Simulation summary

At the PW91 level, half-Heusler LuPtSb [F-43m, #216] shows a unit cell volume of 279.7 Å³, a number of atoms in the cell of 12 and a volume per atom of 23.31 Å³.
According to r2SCAN+D3(BJ)-ATM, K3Rb2AuO2Te [P-4m2, #115] has a unit cell volume (9 atoms) of 278.5 Å³.